- Br1 F5 Rb1 Ru1 (P-1, #2): r2SCAN+rVV10 cell volume 293.1 Å³, number of formula units Z 2, volume per atom 18.32 Å³
- Cu1 I1 O2 Sr2 (R-3m, #166): DFT-LDA conventional cell volume (hexagonal axes) 401.6 Å³, number of atoms in the cell 18
- Ga1 O4 Tl1 Zn1 (R3m, #160): SevenNet-l3i5+D3(BJ) (machine-learned potential) cell volume (hexagonal axes) 264.0 Å³, number of atoms in the cell 21
- C4 Si3 Sn1 (Pmm2, #25): rev-vdW-DF2 volume of the unit cell 119.6 Å³, number of formula units Z 1
- Hf3Nb2Pt (Cmmm): r2SCAN meta-GGA volume of the unit cell 228.3 Å³, number of formula units Z 2, volume per atom 19.03 Å³
- Al2 Ca1 Cu1 Ga1 (I4mm, #107): DFT (PBEsol) volume of the conventional unit cell 181.8 Å³, number of atoms in the cell 10, volume per atom 18.18 Å³
- 3R-La2Ni7: r2SCAN meta-GGA unit cell volume (hexagonal axes) 791.8 Å³, number of atoms in the cell 54
- foordite tin niobate: HSE06 hybrid DFT unit cell volume 466.9 Å³, number of atoms in the cell 36
- Li2IrTeSe5 (P21): r2SCAN meta-GGA unit cell volume 1670 Å³, number of atoms in the cell 72
- Al3 Ni1 Rh2 (P2/m, #10): DFT (PBEsol) cell volume V (Z = 1) 76.59 Å³, volume per atom 12.77 Å³
- C3 Ge3 Pb1 Ta5 (P3m1, #156): r2SCAN meta-GGA cell volume (12 atoms) 219.4 Å³
- hafnium silicate (Cmmm, #65): PBEsol+U volume of the unit cell (12 atoms) 121.8 Å³